DFT results

| Formula | Symmetry | Theory | Mean atomic spin moment of palladium including its induced spin density [μB] | Mean atomic spin moment of iridium including its induced spin density [μB] |
|---|---|---|---|---|
| trigonal Ir2PdF9 | P321, #150 | r²SCAN | 1.81 | 0.59 |